Calculated properties

Formula & Space group & Case & Theory & Remark & Result \\
\hline
Zn & No. 194 & - & r2SCAN meta-GGA & - & net magnetic moment 0.0 μB per atom \\
AgAlTe2 & Amm2 & - & SOGGA & - & density of states within about 0.4 eV of the Fermi level 0.194 states/eV per atom \\
ordered Mg$_{0.5}$Hg$_{0.5}$Te & No. 115 & - & r2SCAN+rVV10 & - & field gradient Vzz (Mg) 0.199 ×10²¹ V/m²; field gradient's asymmetry (Mg) 0.00; quadrupole coupling size (Mg) 0.957 MHz; highest NQR line (Mg) 0.287 MHz; field gradient Vzz (Te) -18.2 ×10²¹ V/m²; field gradient's asymmetry (Te) 0.94 \\
Tl$_{3}$AsS$_{3}$ & No. 160 & - & r2SCAN+rVV10 & - & distance to the next valence band 0.00 eV \\
Al$_{2}$MgCaTe$_{2}$S$_{3}$ & No. 156 & - & HSE06 hybrid DFT & - & calculated least direct gap 3.75 eV \\
TlCdPuBr6 & P-31c & - & r2SCAN+U & - & sizes of spin moments (with spin-orbit coupling, Pu) 4.65 μB; net spin moment (with spin-orbit coupling) 4.86 μB per formula unit \\
AlB2-type NbB2 & P6/mmm & -0.8% biaxial strain in the (10-10) plane & HSE06 hybrid DFT & without LO-TO splitting & highest zone-center phonon frequency 834 cm⁻¹ \\
SrGe$_{2}$F$_{6}$ & No. 12 & (201) surface plane, F-terminated, with GeF$_{2}$ beneath & r2SCAN+rVV10 & - & outer atoms move out from slab middle (F) -0.12 Å \\